| Compound | Space group | Case | Functional | Remark | Result |
|---|---|---|---|---|---|
| Zn$_3$Au$_6$Ag$_2$ | C2/m | - | DFT-r2SCAN | metallic, and in good metals electrons carry most of the heat | B/G 6.00; longitudinal wave speed c$_L$ 3.31 km s⁻¹; sound velocity v$_T$ (shear mode) 1.22 km s⁻¹; Debye velocity 1.39 km s⁻¹; Debye temperature θ$_D$ 162 K; κ$_L$,min 0.49 W m-1 K-1 |
| ScCa$_2$NaSb$_2$N$_6$ | C2/m | - | r²SCAN+rVV10 | - | ρ 5.25 g/cc; E$_{compound}$ − E$_{competing}$ phases 80 meV per atom; cohesive energy per atom 4.43 eV atom⁻¹ |
| Ca$_3$Sb | P4$_2$/n | - | DFT-r2SCAN | - | V/N 34.2 Å^3/atom |
| SnAu$_2$Pa | I4/mmm | - | DFT-r2SCAN | - | rigidity modulus 20 GPa; Young's modulus (Y) 56 GPa |
| aluminum antimonide (100)/germanium(100) heterostructure | - | - | r²SCAN+rVV10 with HSE06 band edges | - | valence band offset ΔE$_v$ (positive if lower in Ge) -0.676 eV; conduction band offset ΔE$_c$ (positive if lower in Ge) 0.208 eV |
| Sn$_7$Ir$_3$ | Im-3m | - | DFT-r2SCAN | - | iridium phonon band centre 121 cm^-1; tin phonon band centre 133 cm^-1 |
| glassy In$_{19.6}$Si$_{11.8}$Zn$_{7.8}$O$_{60.8}$ | - | - | r²SCAN+rVV10 | a learned potential made the glass; this method failed its lab check; its conductivities tend to be low | vibrational thermal conductivity at 600 K in the Allen–Feldman model 0.726 W m-1 K-1 |
| ScCo2B2C | I4/mmm | - | DFT-r2SCAN | - | Sc 3d partial density of states at the Fermi level per eV per Sc atom 0.13; Co 3d partial density of states at the Fermi level per eV per Co atom 0.85; B 2p partial density of states at the Fermi level per eV per B atom 0.047; C 2p partial density of states at the Fermi level per eV per C atom 0.064 |
| FeSn2 | I4/mcm | - | DFT-r2SCAN | - | K$_0$ 82 GPa |
| C15 Laves phase Pt$_2$Ba(3 3 1) | - | - | DFT-r2SCAN | - | vacuum work function 2.83 eV |
| AgP$_3$S$_6$ | P2/c | hole transport | HSE06+SOC | - | Seebeck coefficient (1e+18 cm⁻³ doping, 600 K) 726 μV/K; Seebeck coefficient (1e+19 cm⁻³ doping, 600 K) 528 μV/K; Seebeck coefficient (1e+20 cm⁻³ doping, 600 K) 332 μV/K; Seebeck coefficient (1e+21 cm⁻³ doping, 600 K) 144 μV/K |
| C$_8$H$_{12}$N$_2$O$_8$Zn | P2$_1$/c | - | r²SCAN+rVV10 | - | CB effective mass m$_e$* at 6° from the a* direction 12 m₀; electron effective mass m$_e$* along the b direction 18 m₀; m$_e$* at 6° from c 26 m₀ |
| LaAgO2 | R-3m | - | DFT-r2SCAN | without LO-TO splitting | ω$_{max}$(Γ) 575 cm^-1 |
| InRhBa$_2$N | P4/mmm | - | r²SCAN+rVV10 | - | unscreened Drude plasma frequency ħω_p 3.38 eV; lowest volume plasmon energy E$_p$ 10.17 eV; −ε′/ε″ (633 nm) 0.72; solar absorptance at zero transmittance 40 %; visible transmittance T$_{vis}$ at a film thickness of 10 nm 46 %; interband ε$_2$ averaged over 800–2500 nm 35 |
| cobalt(III) bromide | C2/m | - | r²SCAN+U+rVV10 | - | shortest Co–Br bond length 2.51 Å |
| SrRh2SnSb | P4/nmm | - | DFT-r2SCAN | - | DOS(E$_F$) (with SOC) 0.53 per eV per atom |
| palladium diselenide monolayer/gallium(010) | - | - | r²SCAN+rVV10 with HSE06 band edges | the sheet didn't stay whole; this method failed a lab check: a barrier's change between two contacts, against spectra | electron barrier height 0.858 eV; hole barrier height 1.387 eV |
| Ga$_4$IrRu$_2$Sr | R-3m | - | DFT-r2SCAN | - | shortest Ir–Ga bond length 2.54 Å; shortest Ru–Ga bond length 2.56 Å; shortest Sr–Ga bond length 3.21 Å |
| LaNi$_3$–AlGaN$_2$(000-1) interface | - | - | r²SCAN with HSE06 band edges | this method failed its lab check | electron barrier height 2.30 eV; hole barrier height 1.88 eV |
| Ga$_4$Ge$_3$O$_{12}$ | P-1 | - | r²SCAN+rVV10 | - | magnetic moment per atom 0.00 μ_B/atom |
| SrAu2ZnSn | I-4m2 | (100) surface, 8.8 Å film | SG4 | doubtful: it includes the strain energy of another functional's geometry | specific surface energy 0.86 J/m² |
| InPt$_4$La$_2$Sb$_3$ | P-4m2 | - | DFT-r2SCAN | - | unscreened Drude plasma frequency ħω_p 4.17 eV; minimum unscreened ħω_p over polarizations 3.58 eV; lowest volume plasmon energy E$_p$ 12.74 eV; solar absorptance at zero transmittance 47 %; visible transmittance T$_{vis}$ at a film thickness of 10 nm 28 %; width of the hyperbolic region 0.00 eV |
| ZnHgSe$_2$(1 1 0) | I-42d | film 8.3 angstroms in thickness | DFT-PBEsol | - | specific surface energy 0.29 J/m² |
| glassy In$_{30.9}$Sn$_{4.7}$Al$_{3.5}$O$_{60.9}$ | - | - | r²SCAN with HSE06's shift | a learned potential made the glass | refractive index at a wavelength of 633 nm 2.095 |